DFT results

We ran r2SCAN+rVV10 on HfNI (space group R-3m) (at 300 K) and found that its a-axis lattice thermal conductivity of a single 100 nm grain is 12 W m⁻¹ K⁻¹, its single-grain lattice thermal conductivity κl (b axis, 100 nm grain) is 12 W m⁻¹ K⁻¹ and its lattice thermal conductivity along the c axis within a single 100 nm grain is 0.53 W m⁻¹ K⁻¹.

We ran r²SCAN on SrMg2WN4 (space group Pmn21) (at 300 K) and found that its a-axis lattice thermal conductivity of a single 100 nm grain is 6.2 W m⁻¹ K⁻¹, its single-grain lattice thermal conductivity κl (b axis, 100 nm grain) is 3.2 W m⁻¹ K⁻¹ and its lattice thermal conductivity along the c axis within a single 100 nm grain is 4.8 W m⁻¹ K⁻¹.

We ran r²SCAN on Mn2GaCr3Se8 (space group R-3m) (at 600 K) and found that its a-axis lattice thermal conductivity of a single 100 nm grain is 2.2 W m⁻¹ K⁻¹, its single-grain lattice thermal conductivity κl (b axis, 100 nm grain) is 2.2 W m⁻¹ K⁻¹ and its lattice thermal conductivity along the c axis within a single 100 nm grain is 2.0 W m⁻¹ K⁻¹.

When antimony telluroiodide (space group C2/m) (at 600 K) is calculated with r2SCAN+rVV10, the a-axis lattice thermal conductivity of a single 100 nm grain is 0.21 W m⁻¹ K⁻¹, the single-grain lattice thermal conductivity κl (b axis, 100 nm grain) is 1.0 W m⁻¹ K⁻¹ and the lattice thermal conductivity along the c axis within a single 100 nm grain is 0.26 W m⁻¹ K⁻¹.

When La3WO6(BO3) (space group P63) (at 300 K) is calculated with r²SCAN, the a-axis lattice thermal conductivity of a single 100 nm grain is 1.1 W m⁻¹ K⁻¹, the single-grain lattice thermal conductivity κl (b axis, 100 nm grain) is 1.1 W m⁻¹ K⁻¹ and the lattice thermal conductivity along the c axis within a single 100 nm grain is 1.4 W m⁻¹ K⁻¹.

We ran r2SCAN+U on manganese dihydrogen diphosphate (space group C2/c) (at 600 K) and found that its a-axis lattice thermal conductivity of a single 100 nm grain is 1.7 W m⁻¹ K⁻¹, its single-grain lattice thermal conductivity κl (b axis, 100 nm grain) is 1.8 W m⁻¹ K⁻¹ and its lattice thermal conductivity along the c axis within a single 100 nm grain is 1.4 W m⁻¹ K⁻¹.

When CaSnS3 (space group R-3) (at 600 K) is calculated with r²SCAN, the a-axis lattice thermal conductivity of a single 100 nm grain is 1.6 W m⁻¹ K⁻¹, the single-grain lattice thermal conductivity κl (b axis, 100 nm grain) is 1.6 W m⁻¹ K⁻¹ and the lattice thermal conductivity along the c axis within a single 100 nm grain is 1.4 W m⁻¹ K⁻¹.

When KBePO4 (space group Pna21) (at 300 K) is calculated with r²SCAN, the a-axis lattice thermal conductivity of a single 100 nm grain is 0.88 W m⁻¹ K⁻¹.

When KLa2TaO6 (space group C2/m) (at 600 K) is calculated with r²SCAN, the a-axis lattice thermal conductivity of a single 100 nm grain is 1.9 W m⁻¹ K⁻¹, the single-grain lattice thermal conductivity κl (b axis, 100 nm grain) is 2.1 W m⁻¹ K⁻¹ and the lattice thermal conductivity along the c axis within a single 100 nm grain is 1.5 W m⁻¹ K⁻¹.

We ran r²SCAN on MgCd2O3 (space group Cc) (at 300 K) and found that its a-axis lattice thermal conductivity of a single 100 nm grain is 4.8 W m⁻¹ K⁻¹, its single-grain lattice thermal conductivity κl (b axis, 100 nm grain) is 3.9 W m⁻¹ K⁻¹ and its lattice thermal conductivity along the c axis within a single 100 nm grain is 5.1 W m⁻¹ K⁻¹.

We ran r²SCAN on CuSi2P3 (space group Imm2) (at 600 K) and found that its a-axis lattice thermal conductivity of a single 100 nm grain is 8.8 W m⁻¹ K⁻¹, its single-grain lattice thermal conductivity κl (b axis, 100 nm grain) is 4.7 W m⁻¹ K⁻¹ and its lattice thermal conductivity along the c axis within a single 100 nm grain is 4.6 W m⁻¹ K⁻¹.

When MgCd4Se5 (space group R3m) (at 300 K) is calculated with r2SCAN+rVV10, the a-axis lattice thermal conductivity of a single 100 nm grain is 3.1 W m⁻¹ K⁻¹, the single-grain lattice thermal conductivity κl (b axis, 100 nm grain) is 3.1 W m⁻¹ K⁻¹ and the lattice thermal conductivity along the c axis within a single 100 nm grain is 1.7 W m⁻¹ K⁻¹.

We ran r²SCAN on NiGaV3Se8 (space group R3m) (at 600 K) and found that its a-axis lattice thermal conductivity of a single 100 nm grain is 1.2 W m⁻¹ K⁻¹, its single-grain lattice thermal conductivity κl (b axis, 100 nm grain) is 1.2 W m⁻¹ K⁻¹ and its lattice thermal conductivity along the c axis within a single 100 nm grain is 0.74 W m⁻¹ K⁻¹.

We ran r²SCAN on CaPdVO5 (space group P-1) (at 300 K) and found that its a-axis lattice thermal conductivity of a single 100 nm grain is 2.6 W m⁻¹ K⁻¹, its single-grain lattice thermal conductivity κl (b axis, 100 nm grain) is 2.3 W m⁻¹ K⁻¹ and its lattice thermal conductivity along the c axis within a single 100 nm grain is 3.2 W m⁻¹ K⁻¹.

When NiTi2O2(PO4)2 (space group P21/c) (at 600 K) is calculated with r2SCAN+U, the a-axis lattice thermal conductivity of a single 100 nm grain is 2.9 W m⁻¹ K⁻¹, the single-grain lattice thermal conductivity κl (b axis, 100 nm grain) is 2.6 W m⁻¹ K⁻¹ and the lattice thermal conductivity along the c axis within a single 100 nm grain is 2.6 W m⁻¹ K⁻¹.

We ran r²SCAN on RbPt(SO4)2 (space group P-1) (at 300 K) and found that its a-axis lattice thermal conductivity of a single 100 nm grain is 2.5 W m⁻¹ K⁻¹, its single-grain lattice thermal conductivity κl (b axis, 100 nm grain) is 0.63 W m⁻¹ K⁻¹ and its lattice thermal conductivity along the c axis within a single 100 nm grain is 0.96 W m⁻¹ K⁻¹.

We ran r²SCAN on La4O4S3 (space group Amm2) (at 600 K) and found that its a-axis lattice thermal conductivity of a single 100 nm grain is 2.5 W m⁻¹ K⁻¹, its single-grain lattice thermal conductivity κl (b axis, 100 nm grain) is 3.1 W m⁻¹ K⁻¹ and its lattice thermal conductivity along the c axis within a single 100 nm grain is 1.2 W m⁻¹ K⁻¹.

We ran r2SCAN+rVV10 on AgZnTe2 (space group I-42d) (at 300 K) (remark: metallic, and in good metals electrons carry most of the heat; the lattice part leaves out scattering by electrons, so may be too high) and found that its a-axis lattice thermal conductivity of a single 100 nm grain is 1.3 W m⁻¹ K⁻¹, its single-grain lattice thermal conductivity κl (b axis, 100 nm grain) is 1.3 W m⁻¹ K⁻¹ and its lattice thermal conductivity along the c axis within a single 100 nm grain is 1.5 W m⁻¹ K⁻¹.

We ran r²SCAN on rhodium sesquisulfide (space group R-3c) (at 300 K) and found that its a-axis lattice thermal conductivity of a single 100 nm grain is 12 W m⁻¹ K⁻¹, its single-grain lattice thermal conductivity κl (b axis, 100 nm grain) is 12 W m⁻¹ K⁻¹ and its lattice thermal conductivity along the c axis within a single 100 nm grain is 12 W m⁻¹ K⁻¹.

We ran r²SCAN on CuCoSnS4 (space group Imma) (at 600 K) and found that its a-axis lattice thermal conductivity of a single 100 nm grain is 2.4 W m⁻¹ K⁻¹, its single-grain lattice thermal conductivity κl (b axis, 100 nm grain) is 2.2 W m⁻¹ K⁻¹ and its lattice thermal conductivity along the c axis within a single 100 nm grain is 2.0 W m⁻¹ K⁻¹.

When HfGeTe4 (space group Cmc21) (at 600 K) is calculated with r2SCAN+rVV10, the a-axis lattice thermal conductivity of a single 100 nm grain is 2.4 W m⁻¹ K⁻¹, the single-grain lattice thermal conductivity κl (b axis, 100 nm grain) is 0.29 W m⁻¹ K⁻¹ and the lattice thermal conductivity along the c axis within a single 100 nm grain is 0.88 W m⁻¹ K⁻¹.

When ZnV3O8 (space group Iba2) (at 600 K) is calculated with r2SCAN+U, the a-axis lattice thermal conductivity of a single 100 nm grain is 1.4 W m⁻¹ K⁻¹, the single-grain lattice thermal conductivity κl (b axis, 100 nm grain) is 1.4 W m⁻¹ K⁻¹ and the lattice thermal conductivity along the c axis within a single 100 nm grain is 1.5 W m⁻¹ K⁻¹.

We ran r²SCAN on AgTaWO6 (space group R3) (at 600 K) and found that its a-axis lattice thermal conductivity of a single 100 nm grain is 2.6 W m⁻¹ K⁻¹, its single-grain lattice thermal conductivity κl (b axis, 100 nm grain) is 2.6 W m⁻¹ K⁻¹ and its lattice thermal conductivity along the c axis within a single 100 nm grain is 2.5 W m⁻¹ K⁻¹.

We ran r2SCAN+U on SrVO3 (space group P-1) (at 300 K) and found that its a-axis lattice thermal conductivity of a single 100 nm grain is 2.8 W m⁻¹ K⁻¹, its single-grain lattice thermal conductivity κl (b axis, 100 nm grain) is 1.9 W m⁻¹ K⁻¹ and its lattice thermal conductivity along the c axis within a single 100 nm grain is 1.8 W m⁻¹ K⁻¹.